First-principles data

We ran r2SCAN on Na2P2S6 [P2_1/m, no. 11] and found that its highest LO frequency of the IR-active modes is 693 cm^-1. When Ba2Pt6GaSb [C2/m, no. 12] is calculated with r2SCAN, the formation energy per atom is -0.8 eV/atom. We ran r²SCAN+rVV10 with HSE06 band edges on Si incorporated on the S sublattice (Si_S) in 2H-WS2 [P6_3/mmc, no. 194] and found that its acceptor level (0/1−) above Ev is 0.12 eV, its acceptor level (0/1−) below Ec is 1.46 eV, its double acceptor level (1−/2−) above Ev is 1.23 eV and its double acceptor level (1−/2−) below Ec is 0.35 eV. We ran r2SCAN on Ir7Zn [Fm-3m] and found that its minimum site-exchange energy of two unlike atoms is 0.46 eV.